r2SCAN gives Mo5SiB2 (I4/mcm) a Vzz at the Si nucleus of 1.55 ×10²¹ V/m², an asymmetry parameter η of the Si EFG tensor of 0.00, a Vzz at the B nucleus of 0.55 ×10²¹ V/m², an asymmetry parameter η of the B EFG tensor of 0.29, a magnitude of e²qQ/h at the B site of 0.542 MHz and a max. NQR freq. (B) of 0.275 MHz.